Computed values

When TaNbCo3Cu (R3m) is calculated with HSEsol (remark: doubtful: a missing or small moment may come from starting with too little spin, or none), the unit cell volume (hexagonal axes) is 220.9 Å³ and the number of formula units Z is 3.
We ran BLYP on monoclinic Cd3SbI3 (Pm, monoclinic) and found that its unit cell volume is 328.6 Å³ and its number of atoms in the cell is 7.
When tetragonal PNCl2 (I-42d, tetragonal) is calculated with r2SCAN+D4, the conventional cell volume is 730.2 Å³ and the number of atoms in the cell is 32.
When monoclinic SnGe2As3 (C2/m, monoclinic) is calculated with optB86b-vdW, the cell volume is 606.7 Å³ and the number of atoms in the cell is 24.
We ran DFT-PBEsol on half-Heusler SnPdZr (remark: doubtful) and found that its unit cell volume (Z = 4) is 251.3 Å³.
We ran PET-OMat-S (machine-learned potential) on orthorhombic Cr3VC4 (Pmmm, orthorhombic) and found that its unit-cell volume (Z = 1) is 68.57 Å³.
We ran DFT (r2SCAN) on monoclinic SnRhS (P2_1/c, monoclinic) and found that its cell volume V is 225.1 Å³ and its number of atoms in the cell is 12.
We ran r2SCAN+rVV10 on rhombohedral InAgSe2 (R3m, rhombohedral) and found that its cell volume (hexagonal axes, 12 atoms) is 295.6 Å³.